Computed values

- rhombohedral Al2Ca3Te6 (R3): MACE-MPA-0 (machine-learned potential) elastic stiffness constant C44 10.63 GPa, polycrystalline Poisson's ratio ν (Hill average) 0.248, longitudinal sound speed in the polycrystalline material 2.848 km s⁻¹, speed of sound (shear waves, polycrystal) 1.649 km s⁻¹, Debye temperature from elastic wave velocities 161.2 K
- trigonal Bi2Sr2Ba (P-3m1): r2SCAN + SOC (remark: The undoped crystal's own electrons and holes change the coefficient by 10 μV/K or more up to 10¹⁸ per cm³ at 900 K, and the second set's often at heavier doping and lower temperature too. Those values hang on the gap, and on giving electrons and holes the same relaxation time. r2SCAN usually makes a gap too narrow. HSE06 gives these bands a gap of 1.01 eV) undoped electrical conductivity over relaxation time along the a axis at 600 K 0.00021 ×10¹⁸ per Ω m s, undoped electrical conductivity over relaxation time along the a axis at 900 K 0.013 ×10¹⁸ per Ω m s, c-axis electrical conductivity per relaxation time σ/τ of the undoped material at 600 K 0.00038 ×10¹⁸ per Ω m s, c-axis electrical conductivity per relaxation time σ/τ of the undoped material at 900 K 0.020 ×10¹⁸ per Ω m s